* TiAt2Br (space group Amm2, orthorhombic): r²SCAN+rVV10 field gradient Vzz (Ti) -7.38 ×10²¹ V/m², field gradient's asymmetry (Ti) 0.03, quadrupole coupling size (Ti) 44.1 MHz, highest NQR line (Ti) 9.44 MHz, field gradient Vzz (Br) -11.2 ×10²¹ V/m², field gradient's asymmetry (Br) 0.78
* TiPdIn2 (space group P4/mmm, tetragonal): DFT-r2SCAN field gradient Vzz (Ti) 3.77 ×10²¹ V/m², field gradient's asymmetry (Ti) 0.00, quadrupole coupling size (Ti) 22.5 MHz, highest NQR line (Ti) 4.82 MHz, field gradient Vzz (Pd) 3.22 ×10²¹ V/m², field gradient's asymmetry (Pd) 0.00
* LuRuB4 (space group Pbam): DFT-r2SCAN field gradient Vzz (Lu) 7.05 ×10²¹ V/m², field gradient's asymmetry (Lu) 0.66, quadrupole coupling size (Lu) 595 MHz, highest NQR line (Lu) 122 MHz, field gradient Vzz (Ru) 4.95 ×10²¹ V/m², field gradient's asymmetry (Ru) 0.55
* AcPaNi2Si2 (space group P-3m1, trigonal): DFT-r2SCAN field gradient Vzz (Si) 0.84 ×10²¹ V/m², field gradient's asymmetry (Si) 0.00
* 2H-lanthanum dibromide: r²SCAN+rVV10 field gradient Vzz (La) -0.36 ×10²¹ V/m², field gradient's asymmetry (La) 0.00, quadrupole coupling size (La) 1.81 MHz, highest NQR line (La) 0.388 MHz, field gradient Vzz (Br) 0.54 ×10²¹ V/m², field gradient's asymmetry (Br) 0.00
* ordered Sr0.75Ca0.25F2 (space group I4/mmm, tetragonal): DFT-r2SCAN field gradient Vzz (Ca) 0.00 ×10²¹ V/m², field gradient Vzz (F) 0.86 ×10²¹ V/m², field gradient's asymmetry (F) 0.20
* LuZn3 (space group Pnma): DFT-r2SCAN field gradient Vzz (Lu) 5.64 ×10²¹ V/m², field gradient's asymmetry (Lu) 0.06, quadrupole coupling size (Lu) 476 MHz, highest NQR line (Lu) 102 MHz
* Mn4SiO4(TeO3)Cl2 (space group P21/m): r²SCAN+U+rVV10 field gradient Vzz (Si) -0.70 ×10²¹ V/m², field gradient's asymmetry (Si) 0.75, field gradient Vzz (Te) -44.9 ×10²¹ V/m², field gradient's asymmetry (Te) 0.04
* Y2Ru3Ga (space group P63/mmc, hexagonal): DFT-r2SCAN field gradient Vzz (Ga) -5.35 ×10²¹ V/m², field gradient's asymmetry (Ga) 0.00, quadrupole coupling size (Ga) 22.1 MHz, highest NQR line (Ga) 11.1 MHz
* Rb2TeOF4 (space group Cmcm): DFT-r2SCAN field gradient Vzz (F) 8.93 ×10²¹ V/m², field gradient's asymmetry (F) 0.33
* Y2PdGeSi (space group C2/m, monoclinic): DFT-r2SCAN field gradient Vzz (Pd) 4.92 ×10²¹ V/m², field gradient's asymmetry (Pd) 0.21, quadrupole coupling size (Pd) 78.5 MHz, highest NQR line (Pd) 23.3 MHz, field gradient Vzz (Ge) 10.0 ×10²¹ V/m², field gradient's asymmetry (Ge) 0.79
* Zr3NbIn2 (space group Cmmm): DFT-r2SCAN field gradient Vzz (Nb) 4.30 ×10²¹ V/m², field gradient's asymmetry (Nb) 0.47, quadrupole coupling size (Nb) 33.3 MHz, highest NQR line (Nb) 5.45 MHz
* SrNpVO6 (space group P312, trigonal): r²SCAN+U field gradient Vzz (Sr) -3.06 ×10²¹ V/m², field gradient's asymmetry (Sr) 0.00, quadrupole coupling size (Sr) 22.6 MHz, highest NQR line (Sr) 3.76 MHz, field gradient Vzz (V) -9.75 ×10²¹ V/m², field gradient's asymmetry (V) 0.00
* ordered BaTe0.25S0.75 (space group Cmmm, orthorhombic): r²SCAN+rVV10 field gradient Vzz (Te) 1.54 ×10²¹ V/m², field gradient's asymmetry (Te) 0.67
* Ag5Ga2Al2 (space group C2/m): DFT-r2SCAN field gradient Vzz (Ga) 4.36 ×10²¹ V/m², field gradient's asymmetry (Ga) 0.83, quadrupole coupling size (Ga) 18.0 MHz, highest NQR line (Ga) 10.0 MHz, field gradient Vzz (Al) -1.07 ×10²¹ V/m², field gradient's asymmetry (Al) 0.92
* (NH4)2Cu3(PO3F)4 (space group P21/c, monoclinic): r²SCAN+U+rVV10 field gradient Vzz (N) -0.76 ×10²¹ V/m², field gradient's asymmetry (N) 0.72, quadrupole coupling size (N) 0.378 MHz, highest NQR line (N) 0.352 MHz
* Zr2Ag (space group Cmcm): DFT-r2SCAN field gradient Vzz (Ag) 2.61 ×10²¹ V/m², field gradient's asymmetry (Ag) 0.58
* ordered Cs0.5Rb1.5CuAs (space group Pm, monoclinic): r²SCAN+rVV10 field gradient Vzz (Cs) -8.25 ×10²¹ V/m², field gradient's asymmetry (Cs) 0.22, quadrupole coupling size (Cs) 0.684 MHz, highest NQR line (Cs) 0.146 MHz, field gradient Vzz (Cu) -9.29 ×10²¹ V/m², field gradient's asymmetry (Cu) 0.08
* ZrPd6Zn (space group P4/mmm, tetragonal): DFT-r2SCAN field gradient Vzz (Zr) -1.01 ×10²¹ V/m², field gradient's asymmetry (Zr) 0.00, quadrupole coupling size (Zr) 4.28 MHz, highest NQR line (Zr) 1.28 MHz, field gradient Vzz (Zn) 0.26 ×10²¹ V/m², field gradient's asymmetry (Zn) 0.00
* KNaZrCl6 (space group P-31c): r²SCAN+rVV10 field gradient Vzz (Cl) 5.91 ×10²¹ V/m², field gradient's asymmetry (Cl) 0.20, quadrupole coupling size (Cl) 11.7 MHz, highest NQR line (Cl) 5.88 MHz
* LaCoP (space group I41md): DFT-r2SCAN field gradient Vzz (La) 2.77 ×10²¹ V/m², field gradient's asymmetry (La) 0.62, quadrupole coupling size (La) 13.8 MHz, highest NQR line (La) 2.83 MHz, field gradient Vzz (Co) 6.22 ×10²¹ V/m², field gradient's asymmetry (Co) 0.65
* Ta4InC2As (space group P-6m2): DFT-r2SCAN field gradient Vzz (As) -0.66 ×10²¹ V/m², field gradient's asymmetry (As) 0.00, quadrupole coupling size (As) 4.99 MHz, highest NQR line (As) 2.50 MHz
* Pd4Pt4Bi (space group I4/mmm, tetragonal): DFT-r2SCAN field gradient Vzz (Pd) -2.75 ×10²¹ V/m², quadrupole coupling size (Pd) 43.9 MHz, highest NQR line (Pd) 12.9 MHz, field gradient Vzz (Bi) 1.67 ×10²¹ V/m², field gradient's asymmetry (Bi) 0.00
* La2Zn4Ga3Si (space group P-4m2, tetragonal): DFT-r2SCAN field gradient Vzz (La) 4.65 ×10²¹ V/m², field gradient's asymmetry (La) 0.42, quadrupole coupling size (La) 23.2 MHz, highest NQR line (La) 4.88 MHz, field gradient Vzz (Si) -3.75 ×10²¹ V/m², field gradient's asymmetry (Si) 0.00
* Zr2NiAu3Al2 (space group P3m1, trigonal): DFT-r2SCAN field gradient Vzz (Ni) 3.73 ×10²¹ V/m², field gradient's asymmetry (Ni) 0.00, quadrupole coupling size (Ni) 14.6 MHz, highest NQR line (Ni) 7.31 MHz
* Y4NiPt3 (space group Pmm2, orthorhombic): DFT-r2SCAN field gradient Vzz (Ni) -2.95 ×10²¹ V/m², field gradient's asymmetry (Ni) 0.58, quadrupole coupling size (Ni) 11.5 MHz, highest NQR line (Ni) 6.09 MHz
* BaPt2Si4 (space group I4/mmm, tetragonal): DFT-r2SCAN field gradient Vzz (Ba) -2.67 ×10²¹ V/m², field gradient's asymmetry (Ba) 0.00, quadrupole coupling size (Ba) 15.3 MHz, highest NQR line (Ba) 7.63 MHz, field gradient Vzz (Si) 1.33 ×10²¹ V/m²
* Rb4NpO5 (space group I4): r²SCAN+U field gradient Vzz (Rb) 7.88 ×10²¹ V/m², field gradient's asymmetry (Rb) 0.71, quadrupole coupling size (Rb) 25.4 MHz, highest NQR line (Rb) 13.7 MHz
* La3Y2Mg3 (space group Immm): DFT-r2SCAN field gradient Vzz (Y) -2.66 ×10²¹ V/m², field gradient's asymmetry (Y) 0.99
* BiMnGaO5 (space group Pbam, orthorhombic): r²SCAN+U field gradient Vzz (Bi) -6.77 ×10²¹ V/m², field gradient's asymmetry (Bi) 0.14, quadrupole coupling size (Bi) 69.1 MHz, highest NQR line (Bi) 11.5 MHz, field gradient Vzz (Mn) -3.08 ×10²¹ V/m², field gradient's asymmetry (Mn) 0.57
* Na3PaPu3Te8 (space group R-3m, rhombohedral): r²SCAN+rVV10 field gradient Vzz (Na) -0.044 ×10²¹ V/m², field gradient's asymmetry (Na) 0.12, quadrupole coupling size (Na) 0.112 MHz, highest NQR line (Na) 0.056 MHz
* FeTaSe4 (space group P2/m, monoclinic): r²SCAN+rVV10 field gradient Vzz (Fe) 3.88 ×10²¹ V/m², field gradient's asymmetry (Fe) 0.40, field gradient Vzz (Ta) -12.2 ×10²¹ V/m², field gradient's asymmetry (Ta) 1, quadrupole coupling size (Ta) 939 MHz, highest NQR line (Ta) 180 MHz